compound, space group, system, method, remark, result
intermetallic CaIn₄Sn, "Cmcm, no. 63", -, r2SCAN meta-GGA, -, permittivity at 633 nm (ε1) -29; permittivity at 633 nm (ε2) 19
amorphous Al0.8Zr0.2O1.37N0.15 on 4H-SiC, -, -, r2SCAN with hybrid band edges, a learned potential made the glass, hole barrier 2.05 eV
rubidium praseodymium promethium oxide (Rb₃PrPm₂O₆), "C2/m, no. 12", -, r2SCAN meta-GGA, 4f levels left out, energy above hull 1 meV/atom; density 5.77 g/cm³
InGa₃PNAs₂, "Pm, no. 6", 2:2 superlattice, PET-OMat-S (machine-learned potential), -, shear modulus (Hill average) 36.24 GPa; Young's modulus (Hill average) 92.73 GPa; Poisson's ratio (Hill average) 0.279; Vickers hardness (empirical estimate) 5.472 GPa; longitudinal speed of sound in a polycrystal 4.785 km/s; transverse speed of sound in a polycrystal 2.648 km/s
sodium silver fluoride (Na₄AgF₅), "Immm, no. 71", Va_Ag defect, r2SCAN with HSE06 band edges, "further charges may be stable; Its formation energy is below zero at every Fermi level, so either the crystal takes up this defect in bulk, or a competing phase that would limit it isn't listed", unpaired electrons (charge 0) 1; unpaired electrons (charge -1) 0.00
intermetallic Mo₂RhNi, "Pmmm, no. 47", -, DFT-LDA, -, lowest optical phonon at the zone centre (negative if imaginary) 132.6 cm⁻¹
CaGeTe₂, "P4/mmm, no. 123", -, DFT (PBEsol), -, volume 29 Å³/atom
intermetallic ScGa₂Al₆, "C2/m, no. 12", -, r2SCAN meta-GGA, -, width of hyperbolic range 0.00 eV; mean interband ε2 from 800 to 2500 nm 87